With r²SCAN, we obtain for Ta2IrB2 (Immm) an ε$_{2}$^inter(3 eV) of 14 and an ε$_{2}$^inter(5 eV) of 12.
With r2SCAN+U, we obtain for FeO$_{8}$PbSe$_{2}$ (C2/m) an E above hull of 54 meV/atom, a mass density of 5.18 g/cc and an energy of formation including the spin-orbit interaction of -1.075 eV/atom.
Calculations on orthorhombic Cu$_{3}$Sn(001) deposited on cubic GaAs(100) with r2SCAN+rVV10 yield a minimum atom–atom distance between film and substrate of 2.35 Å.
Calculations on electron carriers in Ag$_{2}$AlGaS$_{4}$ (I-4) with r2SCAN+SOC yield a Seebeck coefficient α for a doping density of 1e+18/cm³ at 300 K of -300 μV K⁻¹, a Seebeck coefficient α for a doping density of 1e+19/cm³ at 300 K of -126 μV K⁻¹ and a Seebeck coefficient α for a doping density of 1e+20/cm³ at 300 K of -34 μV K⁻¹.
Calculations on Mg$_{2}$S$_{3}$Sn (P3m1) with r²SCAN yield a calculated minimum direct band gap of 1.377 eV.
Calculations on Cs2Y2NpS6 (C2/m) with r2SCAN+rVV10 yield a principal EFG component V$_{zz}$ at the Cs site of -13.2 ×10²¹ V/m², an EFG asymmetry parameter η at the Cs site of 0.05, an absolute value of the nuclear quadrupole coupling constant of cesium of 1.10 MHz, a highest-frequency Cs NQR line of 0.235 MHz, a principal EFG component V$_{zz}$ at the Y site of 2.61 ×10²¹ V/m² and an EFG asymmetry parameter η at the Y site of 0.11.
Calculations on lanthanum dialuminide (P6/mmm) with r²SCAN yield a maximum ρλ over the transport axes of 26.1 ×10⁻¹⁶ Ω m².
With r²SCAN, we obtain for Pd$_{2}$PtZn (P4/mmm) a number of 4d electrons per palladium atom in filled states of 9.5, a mean energy of the filled palladium 4d states measured from the Fermi level of -2.74 eV, a number of 5d electrons per platinum atom in filled states of 9.0, a mean energy of the filled platinum 5d states measured from the Fermi level of -2.67 eV, a number of 3d electrons per zinc atom in filled states of 10 and a mean energy of the filled zinc 3d states measured from the Fermi level of -7.18 eV.
Calculations on KGaO2 (P63/mmc) with GGA-PBEsol (remark: without LO-TO splitting) yield an ω$_{max}$(Γ) of 579 cm-1.
With r²SCAN, we obtain for Au$_{3}$Ni$_{4}$Pd$_{5}$ (P4/mmm) a B$_{0}$ of 182 GPa.
With r2SCAN+rVV10, we obtain for ReCl3 (R-3m) a stiffness coefficient c$_{11}$ of 38.7 GPa, a stiffness coefficient c$_{12}$ of 17.5 GPa, a stiffness coefficient c$_{13}$ of 11.1 GPa, a stiffness coefficient c$_{33}$ of 12.3 GPa, a stiffness coefficient c$_{44}$ of 11.3 GPa and a stiffness coefficient c$_{14}$ of -4.7 GPa.
With r2SCAN+rVV10, we obtain for La3Se5 (P63/mcm) a number of 5d electrons per lanthanum atom in filled states of 1.8, a number of 4f electrons per lanthanum atom in filled states of 0.2, a mean energy of the filled lanthanum 4f states measured from the Fermi level of -2.16 eV, a number of 4p electrons per selenium atom in filled states of 4.5 and a mean energy of the filled selenium 4p states measured from the Fermi level of -2.85 eV.
With PET-MAD-S 1.6 (machine-learned potential), we obtain for GaPd$_{8}$ (I4/mmm) an arithmetic mean of the Voigt and Reuss shear moduli of 35.09 GPa, a polycrystalline Young's modulus (Hill) of 98.40 GPa, a c$_{11}$ of 237.1 GPa, a c$_{12}$ of 107.7 GPa, a c$_{13}$ of 157.8 GPa and a c$_{33}$ of 189.7 GPa.
Calculations on S$_{6}$TeZn$_{7}$ (Imm2) with r²SCAN yield an electron band mass of 0.18 mₑ.
With HSE, we obtain for Al$_{3}$As$_{2}$Ga$_{2}$P$_{3}$ (Imm2) (under 2 GPa pressure) a calculated band-gap energy of 2.1 eV.
With HSE, we obtain for Ga2ScAl3N4P2 (Cm) (-1% biaxial strain in the (001) plane) an a-axis lattice constant of 17.51 Å, a cell parameter along the b axis of 3.425 Å, a lattice constant c of 5.656 Å, a mass density of 3.752 g/cc, a mean nearest-neighbour distance of 1.995 Å and a minimum distance from Sc to its nearest neighbors of 2.057 Å.
With r²SCAN, we obtain for the (N$_\text{O}$ + Y$_\text{Ge}$) complex in alpha-quartz germanium(IV) oxide (remark: N_O–Y_Ge can rearrange into a lower defect; the host may rearrange around N_O–Y_Ge(+1)) an ε(1+/0) − E$_{v}$ of 2.01 eV.
With r2SCAN+rVV10, we obtain for Rb$_{3}$Sr$_{2}$Te$_{6}$U (C2/m) an electron band mass of 4.30 mₑ.
Calculations on the (As$_\text{Si}$ + N$_\text{C}$) complex in 4H-carborundum (P6$_{3}$mc) with HSE yield a binding energy of the complex (As$_\text{Si}$ (q = +1) + N$_\text{C}$ (q = +1) -> (As$_\text{Si}$–N$_\text{C}$) (q = +2), isolated defects minus complex) of -1.06 eV, a binding energy of the complex (As$_\text{Si}$ (q = +1) + N$_\text{C}$ (q = +1) + e⁻ -> (As$_\text{Si}$–N$_\text{C}$) (q = +1), isolated defects minus complex) of 0.26 eV and a binding energy of the complex (As$_\text{Si}$ (q = +1) + N$_\text{C}$ (q = +1) + 2 e⁻ -> (As$_\text{Si}$–N$_\text{C}$) (q = 0), isolated defects minus complex) of 1.57 eV.
With GGA-PBEsol, we obtain for SrCdS2O8 (R-3) (remark: without LO-TO splitting) an ω$_{max}$(Γ) of 1146 cm-1.
Calculations on YPd2Ga (R-3m) with r²SCAN yield a number of 4p electrons per gallium atom in filled states of 2.3 and a mean energy of the filled gallium 4p states measured from the Fermi level of -3.01 eV.
Calculations on Ba$_{2}$Bi$_{5}$Ni (I4mm) with r2SCAN+rVV10 yield a Drude plasma frequency of 3.69 eV, a Fermi velocity v$_{F}$ (rms) of 6.03 ×10⁵ m/s, a product of electrical resistivity ρ and carrier mean free path λ of 23.8 ×10⁻¹⁶ Ω m², a smallest principal plasma frequency of 2.88 eV, a maximum plasma frequency of 4.03 eV and a ρ$_{0λ}$ along the best axis of 20.4 ×10⁻¹⁶ Ω m².
Calculations on S$_{2}$SeSr$_{3}$ (P-3m1) (temperature: 300 K) with r2SCAN+rVV10 yield a frequency below which phonons contribute 50% of κ$_{L}$ of 68 cm-1 and a frequency below which phonons contribute 90% of κ$_{L}$ of 124 cm-1.
Calculations on Ga$_{2}$NbTa (Pmc2$_{1}$) with r²SCAN yield a real part of the relative permittivity at 633 nm of 4.1 and an imaginary part of the dielectric constant at a wavelength of 633 nm of 21.